Calculated properties

HSE06 predicts that Sr₂(HF)₂(HF₂)₂(PF₆)F [#91] has a calculated band gap of 9.97 eV.

HSE03 gives Pd₂Ni [#139] (spins alternating (110) planes) a calculated band gap of 0.00 eV.

Experiment gives bulk Ti3Al (P63/mmc) a band gap of 0 eV (metallic, no gap). HSE06 gives Ti₃Al(101̄0) [#194] (4.9 Å film) a calculated band gap of 0.00 eV.

HSE06 predicts that Y₄SbP₂Se [#10] has a calculated band gap of 0.00 eV.

HSE06 gives CsIrTe2 [R-3m] a calculated band gap of 1.59 eV.

r2SCAN+rVV10 predicts that Sr₃Al₂P₄ [#58] has a calculated band gap of 1.07 eV.

HSE06 gives K₂AgFeF₆ [#148] a calculated band gap of 3.54 eV.

HSE06 gives K₂Nb₃Cl₉ [#12] a calculated band gap of 1.53 eV.

r²SCAN predicts that TiTaC2 [R-3m] has a calculated band gap of 0.00 eV.

GW (G0W0@r2SCAN) predicts that a (001)-oriented slab of Sr₂SbBr (about 10 Å thick ({100} on the underlying cubic axes)) has a calculated band gap of 2.57 eV.

HSE06 predicts that Sm₂InTe [#123] (remark: 4f levels left out) has a calculated band gap of 0.00 eV.

PBEsol predicts that SrPtAgGa₂(100) [#129] (8.8 Å film) has a calculated band gap of 0.00 eV.